Simulation summary

compound  symmetry  functional  remark  result
TiZrBa$_{2}$S$_{6}$  R$\bar{3}$m  r2SCAN  -  density 4.13 g/cm³
ZrSc$_{2}$O$_{5}$  Cmcm  r2SCAN  -  density 4.01 g/cm³; formation energy with respect to competing phases 20 meV per atom; cohesion energy 7.29 eV per atom
Ni$_{2}$RuGe$_{3}$  P4/mmm  r2SCAN  -  density 9.309 g/cm³; mean distance to the closest neighbouring atom 2.542 Å; a-axis lattice constant 3.010 Å; lattice parameter c 8.588 Å; mean distance between the germanium site and the 14 closest atoms 2.735 Å
an amorphous solid of 71.0% In2O3, 29.0% ZnO by moles  -  r²SCAN+rVV10  a learned potential made the glass  density 6.79 g/cm³
AgCaF$_{5}$  P$\bar{1}$  r2SCAN  -  density 3.66 g/cm³; formation energy with respect to competing phases 77 meV per atom; cohesion energy 3.75 eV per atom
KYTe2  R-3m  r²SCAN+rVV10  -  density 4.55 g/cm³; formation energy with respect to competing phases -161 meV per atom; cohesion energy 4.23 eV per atom
BiPb  P$\bar{6}$m2  r2SCAN  -  density 11.04 g/cm³; formation energy with respect to competing phases 94 meV per atom; cohesion energy 2.46 eV per atom; electronic density of states at the Fermi level N(E$_{F}$) 0.53 per eV per atom
NiCuO$_{2}$  C2/m  r2SCAN  -  density 6.72 g/cm³; formation energy with respect to competing phases 21 meV per atom; cohesion energy 4.51 eV per atom
(Hf$_{0.83}$Zr$_{0.17}$)O$_{2}$ glass  -  r²SCAN+rVV10  a learned potential made the glass  density 8.78 g/cm³
LaCoAs2  P4/nmm  r2SCAN  -  density 7.12 g/cm³
Si-Y-O-N glass (cation ratio Si:Y = 75:25, N/(N+O) = 0.4)  -  r²SCAN+rVV10  a learned potential made the glass  density 3.39 g/cm³
ThSr$_{5}$K$_{3}$F$_{17}$  Pm  r2SCAN  -  density 4.44 g/cm³; cohesion energy 5.21 eV per atom
PdNiCa  Imma  r2SCAN  -  density 6.725 g/cm³; mean distance to the closest neighbouring atom 2.712 Å; a-axis lattice constant 5.055 Å; lattice parameter b 5.458 Å; lattice parameter c 7.346 Å; mean distance between the palladium site and the 12 closest atoms 2.845 Å
Sn$_{3}$IrNi$_{4}$La$_{2}$  P$\bar{4}$m2  r2SCAN  -  density 9.05 g/cm³
Ag$_{2}$Mg$_{3}$  R$\bar{3}$m  r2SCAN  -  density 5.14 g/cm³; formation energy with respect to competing phases 14 meV per atom; cohesion energy 2.34 eV per atom; electronic density of states at the Fermi level N(E$_{F}$) 0.27 per eV per atom
silicon phosphorus oxide glass (P/(Si+P) = 0.15)  -  r²SCAN+rVV10  a learned potential made the glass  density 2.269 g/cm³; modulus of elasticity 64.554 GPa; average cation coordination number 4.036; mean nearest-neighbour bond distance 1.610 Å; per-atom formation energy -2.844 eV per atom
Ni$_{3}$Zr$_{6}$NaAs$_{7}$  P$\bar{6}$m2  r2SCAN  -  density 6.66 g/cm³; formation energy with respect to competing phases 15 meV per atom; cohesion energy 5.13 eV per atom; electronic density of states at the Fermi level N(E$_{F}$) 0.24 per eV per atom
GaHo$_{3}$Se$_{2}$  Immm  r2SCAN  -  density 8.35 g/cm³; formation energy with respect to competing phases 3 meV per atom; electronic density of states at the Fermi level N(E$_{F}$) 0.18 per eV per atom
glassy CuY (atomic ratio Cu:Y = 75:25)  -  r2SCAN  a learned potential made the glass  density 7.16 g/cm³
Bi$_{4}$TiBa$_{4}$  C2/c  r²SCAN+rVV10  -  density 6.32 g/cm³; formation energy with respect to competing phases 11 meV per atom; cohesion energy 3.67 eV per atom
Cd2Ti2SnO8  C2/m  HSE06  -  density 5.770 g/cm³; mean distance to the closest neighbouring atom 1.993 Å; a-axis lattice constant 11.15 Å; lattice parameter b 6.073 Å; lattice parameter c 5.233 Å; β (conventional cell) 112.8 degrees
InZr2SiN5  Pnma  r2SCAN  -  density 5.85 g/cm³; formation energy with respect to competing phases 135 meV per atom; cohesion energy 5.87 eV per atom
Cd$_{2}$Ti$_{2}$N  P$\bar{3}$m1  r2SCAN  -  density 7.18 g/cm³; formation energy with respect to competing phases -24 meV per atom; cohesion energy 4.17 eV per atom; electronic density of states at the Fermi level N(E$_{F}$) 0.44 per eV per atom
PbZnLaTeO$_{x}$ glass (Pb:Zn:La:Te = 29:17:10:44)  -  r²SCAN+rVV10  a learned potential made the glass  density 6.431 g/cm³; modulus of elasticity 40.041 GPa; average cation coordination number 4.539; mean nearest-neighbour bond distance 2.207 Å; per-atom formation energy -1.512 eV per atom
Zn2Nb2Se5  P3  r²SCAN+rVV10  -  density 6.04 g/cm³; formation energy with respect to competing phases 65 meV per atom; cohesion energy 4.26 eV per atom; electronic density of states at the Fermi level N(E$_{F}$) 0.10 per eV per atom
CoHF$_{3}$  P2$_{1}$/c  r²SCAN+rVV10  -  density 3.79 g/cm³; formation energy with respect to competing phases 37 meV per atom; cohesion energy 3.99 eV per atom
Rh3TlPbS2  R-3m  r²SCAN+rVV10  -  density 10.02 g/cm³; formation energy with respect to competing phases 25 meV per atom; cohesion energy 4.61 eV per atom; electronic density of states at the Fermi level N(E$_{F}$) 0.23 per eV per atom
CoI$_{2}$F$_{2}$  Cmmm  r²SCAN+U+rVV10  -  density 5.36 g/cm³
Ir2Si3  C2/m  r2SCAN  -  density 10.37 g/cm³; formation energy with respect to competing phases 75 meV per atom; cohesion energy 6.26 eV per atom; electronic density of states at the Fermi level N(E$_{F}$) 0.13 per eV per atom
CaSr$_{3}$Ge$_{2}$S$_{8}$  C2  HSE06  -  density 3.074 g/cm³; mean distance to the closest neighbouring atom 2.420 Å; a-axis lattice constant 7.754 Å; lattice parameter b 12.46 Å; lattice parameter c 8.758 Å; β (conventional cell) 115.9 degrees
VTiO$_{4}$  C222$_{1}$  r²SCAN+U  -  density 4.01 g/cm³; formation energy with respect to competing phases 30 meV per atom
Al$_{6}$Ga$_{2}$GdLa  Amm2  PBEsol  -  density 5.028 g/cm³; mean distance to the closest neighbouring atom 2.672 Å; a-axis lattice constant 5.931 Å; lattice parameter b 5.947 Å; lattice parameter c 11.19 Å; mean La–neighbor distance (16 nearest neighbors) 3.357 Å